First-principles data

According to r²SCAN, the (010) surface of Ga2Mg4Sr in Cmmm, no. 65 (outermost layer 2 Mg, subsurface Ga) has a surface energy per unit area of 0.80 J/m².

According to r²SCAN, OsYGeSi in P21/m, no. 11 has a volume-normalised absorption cross-section of a small spherical particle in water over 400–700 nm of 11 μm²/μm³ and a volume-normalised absorption cross-section of a small spherical particle in water over 700–1350 nm of 6.9 μm²/μm³.